Simulation summary

At the r2SCAN+rVV10 level, CsDyS2 [P63/mmc] shows a Vzz(Cs) of -18.4 ×10²¹ V/m², an electric field gradient asymmetry η at the cesium nucleus of 0.00, a size of the Cs NMR quadrupolar coupling CQ of 1.53 MHz and a highest Cs NQR frequency of 0.327 MHz.
According to r2SCAN+rVV10, Tb6NiBr10 [P-1] has a Vzz(Ni) of -1.23 ×10²¹ V/m², an electric field gradient asymmetry η at the nickel nucleus of 0.50, a size of the Ni NMR quadrupolar coupling CQ of 4.82 MHz and a highest Ni NQR frequency of 2.51 MHz.
At the r2SCAN level, tetragonal KRaBiO4 [I4mm] shows a Vzz(K) of 0.162 ×10²¹ V/m², an electric field gradient asymmetry η at the potassium nucleus of 0.00, a size of the K NMR quadrupolar coupling CQ of 0.237 MHz, a highest K NQR frequency of 0.118 MHz, a Vzz(Ra) of -10.9 ×10²¹ V/m² and an electric field gradient asymmetry η at the radium nucleus of 0.00.
According to r2SCAN, LaMgZn [P-6m2] has a Vzz(La) of 12.7 ×10²¹ V/m², an electric field gradient asymmetry η at the lanthanum nucleus of 0.00, a size of the La NMR quadrupolar coupling CQ of 63.5 MHz, a highest La NQR frequency of 13.6 MHz, a Vzz(Mg) of 1.18 ×10²¹ V/m² and an electric field gradient asymmetry η at the magnesium nucleus of 0.00.
According to r2SCAN, tetragonal RuRh6Zn [P4/mmm] has a Vzz(Ru) of -0.34 ×10²¹ V/m², an electric field gradient asymmetry η at the ruthenium nucleus of 0.00, a size of the Ru NMR quadrupolar coupling CQ of 3.79 MHz, a highest Ru NQR frequency of 1.14 MHz, a Vzz(Zn) of 1.01 ×10²¹ V/m² and an electric field gradient asymmetry η at the zinc nucleus of 0.00.
According to r2SCAN+rVV10, trigonal CmH2Cl [P-3m1] has a Vzz(Cl) of -0.195 ×10²¹ V/m², an electric field gradient asymmetry η at the chlorine nucleus of 0.31, a size of the Cl NMR quadrupolar coupling CQ of 0.385 MHz and a highest Cl NQR frequency of 0.196 MHz.
At the r2SCAN level, TmYAg2Se4 [Cmm2] shows a Vzz(Ag) of 5.71 ×10²¹ V/m², an electric field gradient asymmetry η at the silver nucleus of 0.07, a Vzz(Y) of 0.96 ×10²¹ V/m² and an electric field gradient asymmetry η at the yttrium nucleus of 0.08.
At the r2SCAN level, monoclinic Y2RhSn2 [C2/m] shows a Vzz(Rh) of 6.02 ×10²¹ V/m² and an electric field gradient asymmetry η at the rhodium nucleus of 0.60.